Simulation summary

AlPO4 (P21) was studied in r²SCAN, where its volume of the unit cell (Z = 2) equals 184.0 Å³ and its volume per atom equals 15.33 Å³.

Within GFN1-xTB (tight binding), rhombohedral PbGe7 (lead germanide) (No. 146) is found to have a volume of the unit cell (hexagonal axes) of 572.6 Å³ and a number of formula units Z of 3.

AlB2-type WB2 (P6/mmm) was studied in GGA-PBE, where its volume of the unit cell (Z = 1) equals 26.56 Å³ and its volume per atom equals 8.854 Å³.

rhombohedral Be10O7N2 (No. 160) was studied in GGA-PBE, where its volume of the unit cell (hexagonal axes, 57 atoms) equals 399.6 Å³.

trigonal SnSi2 (tin silicide) (No. 164) was studied in GFN1-xTB (tight binding), where its volume of the unit cell (Z = 2) equals 151.7 Å³ and its volume per atom equals 25.29 Å³.

LuAlO3 (R32) was studied in GGA-PBE, where its volume of the unit cell (hexagonal axes, 30 atoms) equals 338.8 Å³.

SbInS3 (P21/m) was studied in DFT-LDA, where its volume of the unit cell (Z = 2) equals 231.5 Å³.

CdTiO3 (R3c) was studied in GGA-PBE, where its volume of the unit cell (hexagonal axes, Z = 6) equals 351.6 Å³.

rhombohedral V2TiZr2N5 (vanadium titanium zirconium nitride) (No. 160) was studied in r²SCAN, where its volume of the unit cell (hexagonal axes) equals 306.1 Å³, its number of atoms in the cell equals 30 and its volume per atom equals 10.20 Å³.

monoclinic InBS3 (No. 9) was studied in r²SCAN+rVV10, where its volume of the unit cell (20 atoms) equals 407.6 Å³ and its volume per atom equals 20.38 Å³.

monoclinic HfSnPtSe6 (hafnium tin platinum selenide) (No. 8) was studied in HSE06+D3(BJ), where its volume of the unit cell (Z = 2) equals 407.8 Å³.

Within r²SCAN, orthorhombic K5O (potassium oxide) (No. 59) is found to have a volume of the unit cell of 633.5 Å³, a number of formula units Z of 2 and a volume per atom of 52.79 Å³.

Within GGA-PBEsol, tetragonal intermetallic MgScZr (No. 107) is found to have a volume of the unit cell (Z = 2) of 135.6 Å³ and a volume per atom of 22.59 Å³.

Within r²SCAN+U, tetragonal CuFeCl4 (copper iron chloride) (No. 112) is found to have a volume of the unit cell (12 atoms) of 298.7 Å³.

Within r²SCAN, orthorhombic Zr3TiIn4Si6Te2 (No. 38) is found to have a volume of the unit cell of 662.7 Å³ and a number of formula units Z of 2.

Within r²SCAN, trigonal Na2InO2F (No. 164) is found to have a volume of the unit cell of 73.68 Å³ and a number of atoms in the cell of 6.

Within PET-OMat-S (machine-learned potential), cubic intermetallic Ni3Al (No. 225) is found to have a volume of the unit cell (Z = 4) of 180.8 Å³.

monoclinic RbAu(IO3)4 (No. 5) was studied in r²SCAN, where its volume of the unit cell (36 atoms) equals 601.9 Å³.

cubic KNa3H4 (potassium sodium hydride) (No. 221) was studied in r²SCAN, where its volume of the unit cell (8 atoms) equals 131.0 Å³ and its volume per atom equals 16.38 Å³.

tetragonal Sc5In4Ge (scandium indium germanide) (No. 123) was studied in PET-OMAD-S (machine-learned potential), where its volume of the unit cell equals 208.1 Å³ and its number of formula units Z equals 1.

Sr3Sc3In2C2 (P-4m2) was studied in r²SCAN, where its volume of the unit cell equals 246.7 Å³ and its number of formula units Z equals 1.

Within PET-OMAD-S (machine-learned potential), cubic BaTiO3 (Pm-3m) is found to have a volume of the unit cell (Z = 1) of 62.78 Å³ and a volume per atom of 12.56 Å³.

Within MS0, cubic intermetallic TiV2Cr (No. 225) is found to have a volume of the unit cell (16 atoms) of 214.9 Å³.

rhombohedral intermetallic Cs2Ba3Sr3 (No. 160) was studied in PET-OMat-S (machine-learned potential), where its volume of the unit cell (hexagonal axes, 24 atoms) equals 1613 Å³.